Simulation summary

| Formula | Symmetry | Method | Optical absorption edge at 1 μm⁻¹ (direct transitions only) [eV] | Calculated energy difference ΔE (absorption onset minus band gap) [eV] | Optical absorption edge at 10 μm⁻¹ (direct transitions only) [eV] | Linear absorption coefficient (direct transitions, 589 nm) [per μm] | Photovoltaic efficiency limit of a 0.5 μm film from direct optical transitions [%] |
|---|---|---|---|---|---|---|---|
| NaTlMgCl6 | P-31c | r2SCAN+rVV10 shifted to the HSE06 gap | 3.77 | 0.04 | 3.94 | 0.00 | 0.3 |